Simulation summary

a-O66.67Te33.33, Sb substitutional on Te
functional: HSE06
remark: this method missed its lab check; a learned potential made the glass
site-to-site standard deviation of the vertical transition level (0 → +1) relative to the valence band maximum: 0.35 eV
site-to-site standard deviation of the vertical transition level (0 → -1) relative to the valence band maximum: 0.31 eV